Calculated properties

## K2Ba3Ta2W2O15 (space group P-3m1, no. 164)
DFT (r2SCAN) results
shear modulus: 70 GPa
Young's modulus: 179 GPa

## Rb2Gd4Cu4S9 (space group C2/m, no. 12)
DFT (r2SCAN) results
shear modulus: 34.4 GPa
Young's modulus: 86.1 GPa
Poisson ratio: 0.25
density: 5.29 g/cm³
hydrostatic bulk modulus: 57.7 GPa
universal anisotropy index: 0.23